First-principles data

r2SCAN+rVV10 run on MnTe2S6 [C2/m] finished: Mn phonon band center = 222 cm^-1, Te phonon band center = 110 cm^-1, S phonon band center = 216 cm^-1
PET-MAD-S 1.6 (machine-learned potential) run on Al₃Ag₄ [R3, #146] finished: G_VRH = 22.49 GPa, Young's modulus (Voigt–Reuss–Hill average) = 62.25 GPa, elastic stiffness coefficient c11 = 116.4 GPa, elastic stiffness coefficient c12 = 71.25 GPa, elastic stiffness coefficient c13 = 76.74 GPa, elastic stiffness coefficient c33 = 122.7 GPa